Simulation summary

Within DFT (r2SCAN), Ba₂Pd₆AuP (space group C2/m, no. 12) is found to have a volume of the unit cell of 433.6 Å³ and a number of formula units Z of 2. Within hybrid DFT (HSE06), BiOF (space group I4/m, no. 87) is found to have a cell volume V of 472.8 Å³ and a number of atoms in the cell of 24. Within SevenNet-0 (machine-learned potential), YRhSe (space group F4̄3m, no. 216) is found to have a conventional cell volume (12 atoms) of 258.2 Å³. TaNb2C3 (space group P63/mmc) was studied in DFT (r2SCAN), where its conventional cell volume equals 268.8 Å³ and its number of atoms in the cell equals 24.